Calculated properties

Q: What does PBEsol give for NbGa2 (space group P6/mmm)?
A: The cell volume is 46.99 Å³, the number of atoms in the cell is 3 and the volume per atom is 15.66 Å³.

Task: estimate the r2SCAN result for Cu₂CdSnSe₂S₂ (space group Fmm2, No. 42).
Answer: volume of the unit cell (32 atoms) 730.0 Å³ and volume per atom 22.81 Å³

Task: estimate the PET-OMat-S+D3(BJ) (machine-learned potential) result for In₄PAs₂Sb (space group Amm2, No. 38).
Answer: volume of the unit cell 939.8 Å³ and number of formula units Z 4

Task: estimate the PBE result for La₂CuZn₅ intermetallic (space group Amm2, No. 38).
Answer: cell volume 319.8 Å³, number of formula units Z 2 and volume per atom 19.99 Å³

Task: estimate the r2SCAN result for Sr2HfTiO6 (space group P4/mmm).
Answer: unit cell volume 129.4 Å³ and number of formula units Z 1

Task: estimate the r2SCAN result for Ni8Pt (space group I4/mmm).
Answer: cell volume (18 atoms) 200.2 Å³ and volume per atom 11.12 Å³

Q: What does SOGGA11 give for AuIn₂ intermetallic (space group Fm3̄m, No. 225)?
A: The unit-cell volume (Z = 4) is 288.6 Å³.

Q: What does r2SCAN give for AcAu3Sc4O12 (space group Im-3)?
A: The cell volume V (Z = 2) is 490.0 Å³ and the volume per atom is 12.25 Å³.